Crystal; Space group; Theory; Real part of the dielectric constant at a wavelength of 633 nm; Dielectric loss factor ε″ at 633 nm wavelength
Y5Zn4Al; P4/mmm, #123; r²SCAN; 2.0; 21
PtRuO4; Cmmm, #65; r²SCAN; 9.3; 8.5
Sr3Au2Zn2P4; P-3m1, #164; r²SCAN; 15; 3.9
V6PdAl; Pm-3, #200; r²SCAN; -6.9; 32
La2RhPdAu; P21/m; r²SCAN; 2.9; 17
Na3Mn4F12; Im-3, #204; r²SCAN+U; 1.2; 0.04
La3Ni7Ga4; C2/m, #12; r²SCAN; -3.5; 20
TaV5Ir2; P-4m2, #115; r²SCAN; -4.4; 40
CaAuBi; R3m, #160; r²SCAN+rVV10; 6.9; 17
TiVP; Pnma, #62; r²SCAN; 0.61; 25
BaMg6Sn4; P-6m2, #187; r²SCAN; 16; 26
AcMgZn2In; I-4m2; r²SCAN; 1.5; 22